Formula  Space group  Method  Result
Mo$_{2}$Rh$_{3}$Ni  P$\bar{6}$m2  PET-OMat-S (machine-learned potential)  unit cell volume (6 atoms) 84.81 Å³
TeSeO  R$\bar{3}$m  r2SCAN+rVV10  unit cell volume (hexagonal axes, Z = 6) 359.3 Å³
Zn$_{2}$CdHg$_{2}$Se$_{2}$Te$_{3}$  Cm  PET-OMAD-S (machine-learned potential)  unit cell volume 587.1 Å³; number of formula units Z 2
ScZnAl  Imma  r2SCAN  unit cell volume 206.4 Å³; number of formula units Z 4
LuIn3  Pm-3m  PBEsol  unit cell volume (Z = 1) 92.37 Å³
CaYIn$_{2}$  Fm$\bar{3}$m  r2SCAN  unit cell volume (Z = 4) 436.6 Å³
Na3Sn  I4/mmm  r2SCAN  unit cell volume 220.6 Å³; number of formula units Z 2
CaIrO3-type sodium magnesium trifluoride  -  r2SCAN  unit cell volume (Z = 4) 218.0 Å³; volume per atom 10.90 Å³